We ran DFT-r2SCAN on Hf2PdZn3 in P6/mmm and found that its EFG tensor eigenvalue Vzz for Pd is 11.2 ×10²¹ V/m², its quadrupole asymmetry parameter for palladium is 0.00, its Pd quadrupolar coupling constant CQ (absolute value) is 179 MHz, its frequency of the uppermost Pd NQR line is 53.7 MHz, its EFG tensor eigenvalue Vzz for Zn is 6.57 ×10²¹ V/m² and its quadrupole asymmetry parameter for zinc is 0.40.

When the ZnxCd1−xSe (x = 0.25)/Zn0.3125Cd0.1875Mg0.5Se heterojunction, (001) orientation, at the in-plane lattice constant of Zn0.25Cd0.75Se is calculated with HSE06 + SOC, the conduction-band offset (Zn0.3125Cd0.1875Mg0.5Se minus Zn0.25Cd0.75Se) is 0.669 eV, the valence-band offset (Zn0.25Cd0.75Se minus Zn0.3125Cd0.1875Mg0.5Se) is 0.312 eV, the theoretical band gap of Zn0.25Cd0.75Se is 1.54 eV and the theoretical band gap of Zn0.3125Cd0.1875Mg0.5Se is 2.52 eV.